First-principles data

With r²SCAN+U, we obtain for CsPuTaO6 [Imma] an energy above hull (E_hull) of 74 meV per atom and a ρ_calc of 7.04 g/cm3.